Calculated properties

Compound, Theory, Remark, Electronic dielectric constant, Static dielectric constant
amorphous Ge9As5Sb5Se81, r²SCAN+rVV10, a learned potential made the glass, 7.61, 10.8
Ge3Se2S5 glass, r²SCAN+rVV10, a learned potential made the glass, 4.91, 6.60
SiC0.435N0.739 glass (mass density 2.993 g cm⁻³), r²SCAN+rVV10, a learned potential made the glass, 5.58, 10.2
tantalum gallium hafnium oxide glass (Ta0.56Ga0.3Hf0.14O2.13), r²SCAN+rVV10, a learned potential made the glass, 3.94, 15.5
indium magnesium zinc oxide glass (In0.61Mg0.2Zn0.19O1.305), r²SCAN+rVV10, a learned potential made the glass, 4.19, 14.6
B28.7Si14.2O28.6N28.6 glass, r²SCAN+rVV10, a learned potential made the glass, 2.89, 4.98
B19Si19O52.7N9.3 glass, r²SCAN+rVV10, a learned potential made the glass; the cells have voids, 2.38, 4.10
Si25.8La7.3Al5.4O43N18.4 glass, r²SCAN+rVV10, a learned potential made the glass, 3.28, 10.6
La20.2Al12Hf10.7O32N25.1 glass, r²SCAN+rVV10, a learned potential made the glass, 5.08, 23.4
zirconium aluminum oxide glass (Zr0.66Al0.34O1.83), r²SCAN+rVV10, a learned potential made the glass, 4.22, 20.0
"S-Si-Se glass (21 at.% Si and 21 at.% Se, balance S)", r²SCAN+rVV10, a learned potential made the glass, 4.18, 5.05
Y6.6O63.6Al11.9Si17.9 glass, r²SCAN+rVV10, a learned potential made the glass, 2.65, 7.44
IGTO glass (In:Ga:Sn = 58:30:12), r²SCAN+rVV10, a learned potential made the glass, 4.20, 14.6
Si42O5.8N52.2 glass, r²SCAN+rVV10, a learned potential made the glass, 3.99, 8.30
Si37.3Zr2O24.9N35.8 glass, r²SCAN+rVV10, a learned potential made the glass, 3.40, 7.22
amorphous Ge36Se42S22, r²SCAN+rVV10, a learned potential made the glass, 6.01, 8.99